| Crystal | Space group | Case | Theory | Remark | Result |
|---|---|---|---|---|---|
| Ni$_{2}$Pd$_{6}$Te | I4/mmm | double counting: fixed, bands: pbesol, kelvin: 600 | PBEsol+DMFT at 600 K with a fixed double counting | - | magnetic ions' share of the states at the poorer edge of the gap by DMFT, taken as 0 if there is no gap or a wide band sets it 0.00 % |
| Ba$_{16}$Sn$_{7}$CS$_{32}$ | P1 | - | r²SCAN+rVV10 | - | electron mass in the lightest direction 0.44 mₑ; electron mass in the heaviest direction 0.88 mₑ; electrons' distance to the next band at their edge 0.33 eV; electrons' least distance to the next band, among the states near their edge 0.23 eV; distance from the electrons' edge to the other spin's 0.00 eV; hole mass in the lightest direction 36.84 mₑ |
| Sr2PdCuSb2 | P-6m2 | - | r²SCAN+rVV10 | - | quadrupole coupling size (Pd) 80.7 MHz; highest NQR line (Pd) 24.2 MHz; field gradient Vzz (Cu) 5.81 ×10²¹ V/m²; field gradient's asymmetry (Cu) 0.00; quadrupole coupling size (Cu) 30.9 MHz; highest NQR line (Cu) 15.5 MHz |
| VSbF10 | P-1 | - | r²SCAN+rVV10 | - | electrons per atom (filled shells, V 3d) 2.6; band centre from the valence band top (filled shells, V 3d) -3.98 eV; electrons per atom (filled shells, Sb 5s) 0.6; band centre from the valence band top (filled shells, Sb 5s) -6.79 eV; electrons per atom (filled shells, Sb 5p) 0.8; band centre from the valence band top (filled shells, Sb 5p) -3.36 eV |
| Na$_{3}$Rh(NO$_{2}$)$_{6}$ | R-3m | - | r²SCAN | - | electronic permittivity 2.93; ionic permittivity 2.55; refractive index 1.71; birefringence 0.123; reflectance below the gap 0.069; electronic polarisability 25.0 Å³ per formula unit |
| LaAgSe$_{2}$ | P2$_{1}$/c | - | r²SCAN and r²SCAN+rVV10 | - | electronic permittivity 8.61; ionic permittivity 10.1; refractive index 2.93; birefringence 0.142; reflectance below the gap 0.242; electronic polarisability 17.1 Å³ per formula unit |
| ScZrZn6 | Amm2 | - | r²SCAN | - | width of hyperbolic range 0.00 eV; mean interband ε2 from 800 to 2500 nm 50 |
| NaBiTe$_{2}$ | I4$_{1}$/amd | - | r²SCAN | - | electronic permittivity 34.12 |
| CaLa$_{2}$Zn | P4/mmm | - | r²SCAN | - | states at the Fermi level per eV per atom of its element (Ca 3d) 0.67; states at the Fermi level per eV per atom of its element (La 5d) 1.22; states at the Fermi level per eV per atom of its element (La 4f) 0.13; states at the Fermi level per eV per atom of its element (Zn 3d) 0.018 |
| KY$_{2}$CuS$_{4}$ | Cmcm | - | r²SCAN | - | nearest neighbours (Cu–S) 2.32 Å; nearest neighbours (Y–S) 2.71 Å; nearest neighbours (K–S) 3.11 Å |
| MoNi$_{2}$Al | P4/mmm | - | PBEsol | without LO-TO splitting | top optical phonon 332 cm⁻¹ |
| KNa4CuO2Te | P4/mmm | - | HSE06 | - | computed least direct gap 2.56 eV; computed band gap with spin-orbit coupling 2.24 eV; computed least direct gap with spin-orbit coupling 2.30 eV |